Calculations on cubic antiperovskite Ca3SbN with r²SCAN yield a total magnetic moment of 0.00 μB per formula unit.
Calculations on CrBrI2 in Ama2 with PBEsol+SOC (remark: not the ground state) yield a net moment per formula unit of 3.01 μB.
Calculations on rhombohedral Mg2P2Se6 in R-3 with r²SCAN+rVV10 yield a magnetic moment per formula unit of 0.00 μB.
With PBE, we obtain for orthorhombic HfTi2VO8 in Cmm2 (remark: another spin order may be lower) a magnetic moment of 1.00 μB/formula unit.